fluorite-type NiSi$_{2}$
functional: r2SCAN, harmonic
upper-to-lower edge frequency ratio of the lowest phonon band gap (r2SCAN, 1 if no gap): 1
phonon zero-point energy computed with the r2SCAN functional: 52.7 meV/atom
vibrational contribution to the entropy at 298 K using the r²SCAN functional: 62.7 J/(mol K)
expt.: standard entropy 65.3 J/(mol K) (298 K)

YIn$_{2}$AlN$_{4}$ in I$\bar{4}$, tetragonal
functional: DFT-PBEsol
lowest optical-branch frequency at the BZ center (negative for an imaginary mode): 132.0 1/cm
orientationally averaged electronic relative permittivity ε$_{r}$,∞: 6.816
mean linear expansion coefficient α at 300 K: 3.450 ppm/°C
thermodynamic Grüneisen parameter γ$_{th}$ at 300 K: 0.686
C$_{p}$(300 K): 151.36 J/(mol K)
entropy S at T = 298.15 K: 157.92 J/(mol K)

KCu$_{2}$VS$_{4}$ in Ama2, orthorhombic
functional: DFT-r2SCAN
constant-volume heat capacity at 50 K: 57.6 J/(mol K)
constant-volume heat capacity at 100 K: 107.2 J/(mol K)
constant-volume heat capacity at 200 K: 159.2 J/(mol K)
constant-volume heat capacity at 298 K: 178.4 J/(mol K)
constant-volume heat capacity at 600 K: 193.6 J/(mol K)
constant-volume heat capacity at 1000 K: 197.6 J/(mol K)

NdZnSbO in P4/nmm, tetragonal, element: Zn
functional: r2SCAN, harmonic
upper-to-lower edge frequency ratio of the lowest phonon band gap (r2SCAN, 1 if no gap): 1.41
phonon zero-point energy computed with the r2SCAN functional: 34.2 meV/atom
vibrational contribution to the entropy at 298 K using the r²SCAN functional: 140.0 J/(mol K)
mean vibration frequency of zinc atoms with the r²SCAN meta-GGA: 121 1/cm
r²SCAN average force constant of zinc: 65 N/m
r2SCAN rms vibrational amplitude of Zn per Cartesian direction at 0 K: 0.0516 Å